PET-OMat-S (machine-learned potential) gives FeNi5Au2N2 (I4/mmm) a conventional cell volume of 227.2 Å³ and a number of formula units Z of 2. r2SCAN gives potassium tetrafluoroborate (KBF4) (I4_1/a) a conventional cell volume (24 atoms) of 320.9 Å³. LDA gives CsKNaAs (P-3m1) a conventional cell volume (Z = 2) of 263.9 Å³. PBEsol gives PtNiSi (F-43m) a conventional cell volume (Z = 4) of 164.8 Å³ and a volume per atom of 13.74 Å³. r2SCAN+U gives BaLa4Cr4TiO15 (Cmmm) a conventional cell volume of 593.5 Å³ and a number of atoms in the cell of 50. EAM (force field) predicts that Co2PtNi (Cmmm) has a conventional cell volume of 94.06 Å³ and a number of atoms in the cell of 8. r2SCAN gives CeZnGeH (P3m1) a conventional cell volume of 67.92 Å³ and a number of atoms in the cell of 4. PBE predicts that Fe2SeI4 (C2) has a conventional cell volume (Z = 2) of 621.3 Å³. MACE-MPA-0 (machine-learned potential) predicts that Mg4MnO5 (R-3m) has a conventional cell volume (hexagonal axes, Z = 3) of 303.3 Å³ and a volume per atom of 10.11 Å³. r2SCAN gives Ti2SnO6 (C222) a conventional cell volume (Z = 2) of 376.8 Å³. r2SCAN gives Ca2Sn (Pnma) a conventional cell volume of 382.9 Å³, a number of formula units Z of 4 and a volume per atom of 31.91 Å³. r2SCAN gives LaAlTa2O8 (Cmmm) a conventional cell volume (Z = 2) of 298.9 Å³. r2SCAN+D3(BJ) gives C4H6O2Te2 (P-1) a conventional cell volume (Z = 2) of 367.0 Å³ and a volume per atom of 13.11 Å³. MACE-MPA-0+D3(BJ) (machine-learned potential) gives La2Ag2Ge3O10 (I4/mmm) a conventional cell volume (34 atoms) of 416.2 Å³. r2SCAN+rVV10 gives CdNbPt2 (P4/mmm) a conventional cell volume (4 atoms) of 65.71 Å³. MACE-MPA-0 (machine-learned potential) gives RuCoSn2 (P6/mmm) a conventional cell volume (Z = 3) of 221.7 Å³ and a volume per atom of 18.47 Å³.